Calculated properties

Y-Au-Cu compound Y2AuCu (No. 26)
functional: r2SCAN+D3(BJ)
unit cell volume (Z = 2): 179.0 Å³

MgCd2BeS4 (magnesium cadmium beryllium sulfide) (No. 6)
functional: r2SCAN+D4
unit cell volume (Z = 1): 171.7 Å³
volume per atom: 21.46 Å³

In4SSe3 (No. 6)
functional: r2SCAN+D3(BJ)
cell volume: 230.4 Å³
number of formula units Z: 1

Nb-Ru-In-Ga compound Nb3Ru6In2Ga (No. 71)
functional: r²SCAN
cell volume V (Z = 2): 371.8 Å³

Pt3Bi2Se2 (platinum bismuth selenide) (No. 199)
functional: PBE
conventional cell volume: 650.9 Å³
number of formula units Z: 4

RbC (Pnma)
functional: PBEsol
unit cell volume: 419.3 Å³
number of formula units Z: 8
volume per atom: 26.21 Å³

KS (potassium sulfide) (No. 189)
functional: PET-OMat-S (machine-learned potential)
volume of the unit cell: 377.7 Å³
number of atoms in the cell: 12

δ-Al3Ni2
functional: r²SCAN
unit cell volume: 67.60 Å³
number of formula units Z: 1